Crystal & Symmetry & Theory & Volume of the conventional unit cell [Å³] & Number of atoms in the cell & Volume per atom [Å³] \\
\hline
Ca$_{16}$PtSi$_7$O$_{32}$ & P1 & r2SCAN meta-GGA & 776.2 & 56 & 13.86 \\